Simulation summary

hafnium zirconium nitride Hf<sub>5</sub>Zr<sub>3</sub>N<sub>4</sub> [No. 8]; PET-OMAD-S (machine-learned potential); cell volume V (24 atoms): 369.6 Å³; volume per atom: 15.40 Å³
Cu2FeS3 [Pnma]; r2SCAN; cell volume V: 432.5 Å³; number of formula units Z: 4
YMg<sub>5</sub>Cu<sub>2</sub> intermetallic [No. 71]; r2SCAN; cell volume V (Z = 2): 328.2 Å³
AlBa<sub>2</sub>SbS<sub>5</sub> [No. 62]; r2SCAN+rVV10; cell volume V: 967.7 Å³; number of formula units Z: 4
Be2BrF3 [C2]; r2SCAN; cell volume V (12 atoms): 192.2 Å³; volume per atom: 16.02 Å³
4H-SnS<sub>2</sub>; PBE+D3(BJ); cell volume V (Z = 2): 135.8 Å³; volume per atom: 22.64 Å³
silver gold sulfide AgAuS [No. 63]; PET-OMAD-S (machine-learned potential); cell volume V (12 atoms): 237.4 Å³; volume per atom: 19.78 Å³
InVF6 [R-3]; r2SCAN+U; cell volume V (hexagonal axes, Z = 3): 325.7 Å³
Al<sub>2</sub>GaAs<sub>2</sub>Sb [No. 156]; PET-OMAD-S (machine-learned potential); cell volume V: 149.3 Å³; number of atoms in the cell: 6
lanthanum palladium tin silicide LaPdSn<sub>2</sub>Si [No. 107]; LDA; cell volume V (Z = 2): 218.0 Å³
Al2InB2As5 [Cm]; PET-MAD-S 1.6 (machine-learned potential); cell volume V: 395.1 Å³; number of atoms in the cell: 20
Ta [No. 229]; AM05; cell volume V (2 atoms): 35.28 Å³; volume per atom: 17.64 Å³
In3Au6BiSb2 [P1]; r2SCAN; cell volume V (12 atoms): 269.1 Å³
strontium copper niobium oxide Sr<sub>5</sub>CuNb<sub>36</sub>O<sub>96</sub> [No. 1]; r2SCAN; cell volume V: 1798 Å³; number of formula units Z: 1; volume per atom: 13.03 Å³
In<sub>3</sub>SiCN<sub>3</sub> [No. 6]; SCAN+rVV10; cell volume V (8 atoms): 110.6 Å³
magnesium cadmium zinc telluride Mg<sub>2</sub>CdZnTe<sub>4</sub> [No. 38]; r2SCAN-L; cell volume V (16 atoms): 521.5 Å³
Ni<sub>2</sub>GeO<sub>4</sub>F<sub>2</sub> [No. 62]; PBEsol; cell volume V: 368.2 Å³; number of atoms in the cell: 36
titanium tantalum carbide TiTa<sub>5</sub>C<sub>5</sub> [No. 12]; r2SCAN; cell volume V (Z = 2): 258.1 Å³
strontium nickel arsenide Sr<sub>4</sub>Ni<sub>3</sub>As [No. 25]; MACE-MPA-0 (machine-learned potential); cell volume V (8 atoms): 214.4 Å³; volume per atom: 26.80 Å³
Mg3Cd2Zn3Te8 [Cmm2]; PBEsol; cell volume V: 1006 Å³; number of formula units Z: 2
PbHOBr [No. 186]; r2SCAN; cell volume V: 162.1 Å³; number of atoms in the cell: 8
strontium molybdenum fluoride SrMoF<sub>6</sub> [No. 149]; AM05; cell volume V (Z = 1): 131.2 Å³
CuPt-type Ga<sub>2</sub>AsSb; LDA; cell volume V (hexagonal axes): 300.2 Å³; number of formula units Z: 3
scandium aluminum nitride ScAl<sub>2</sub>N<sub>3</sub> [No. 62]; r2SCAN; cell volume V (Z = 4): 265.9 Å³; volume per atom: 11.08 Å³